Calculated properties

At the DFT-r2SCAN level, InAlPBi in P3m1 shows a volume of the unit cell (Z = 1) of 113.7 Å³ and a volume per atom of 28.41 Å³.
According to DFT-PBEsol, V2WGe6 in C222 has a unit-cell volume (Z = 2) of 260.5 Å³.
According to DFT-HSE06, Rh<sub>4</sub>NbSc in F-43m has a unit cell volume (Z = 4) of 374.5 Å³.
According to r2SCAN+D3(BJ)-ATM, Au<sub>2</sub>Sr<sub>4</sub>AsP in P2/m has a unit cell volume of 251.0 Å³ and a number of atoms in the cell of 8.
At the DFT-r2SCAN level, marcasite-type NiSe2 in Pnnm shows a unit cell volume of 107.2 Å³ and a number of atoms in the cell of 6.
At the HSE12s level, MgCuO2 in Cmme shows a cell volume V (16 atoms) of 149.2 Å³.
At the rev-vdW-DF2 level, Pb<sub>2</sub>Ru in I4/mcm shows a unit cell volume (Z = 4) of 263.1 Å³.
At the PET-OMat-S (machine-learned potential) level, MnCu<sub>3</sub> in Pmmm (remark: doubtful: it relaxed to a cell whose proportions differ from the given one's by over 8%) shows a unit-cell volume of 49.59 Å³, a number of atoms in the cell of 4 and a volume per atom of 12.40 Å³.
According to vdW-DF3-opt1, Cu<sub>4</sub>AuRh in Pmmm has a unit-cell volume of 77.10 Å³ and a number of atoms in the cell of 6.
At the DFT-r2SCAN level, NbRuO<sub>5</sub> in P-1 shows a volume of the unit cell of 160.9 Å³, a number of formula units Z of 2 and a volume per atom of 11.49 Å³.
At the DFT (LDA) level, AuAg<sub>3</sub>S<sub>2</sub> in R32 shows a volume of the conventional unit cell (hexagonal axes) of 392.5 Å³, a number of formula units Z of 3 and a volume per atom of 21.80 Å³.
At the DFT-r2SCAN level, RuNaO<sub>3</sub> in P2<sub>1</sub>/m shows a unit-cell volume of 118.0 Å³ and a number of atoms in the cell of 10.